S on the N site in CH10AlFN2O6P2 [Cmcm] (equilibrated with the crystal's decomposition phases) was studied in r2SCAN+rVV10 with HSE06 band edges, where its E_form at the VBM (q = +1) equals -1.36 eV and its E_form at the VBM (q = -1) equals 6.64 eV.